Computed values

- YCo4Sb2 (P4_2/mnm, No. 136): PBE total magnetic moment 3.98 μB per formula unit